Computed values

| formula | symmetry | case | method | result |
|---|---|---|---|---|
| B4C | Cm | H on C's site, site 2a at 0.57 0 0.92 | DD-RSH-CAM | no-phonon line energy for electron trapping by the defect in charge state 0 2.89 eV; structural relaxation energy after a defect of charge 0 captures an electron 0.60 eV; mean phonon energy E$_{ph}$ for capture of an electron by the 0 charge state 86 meV; Huang–Rhys factor S (lower bound, electron capture, q = 0) 7.0; classical electron capture barrier for charge state 0 2.18 eV; PL band maximum ħω_max for radiative capture of a CBM electron in charge state 0 2.29 eV |
| LuBiO4 | C2/c | - | SevenNet-l3i5 (machine-learned potential) | Hill shear modulus 50.49 GPa; VRH Young's modulus 132.0 GPa; Hill-averaged Poisson ratio 0.307; speed of sound (longitudinal, polycrystalline) 4.364 km s⁻¹; polycrystalline transverse sound velocity 2.303 km s⁻¹; Debye temperature from elastic wave velocities 325.8 K |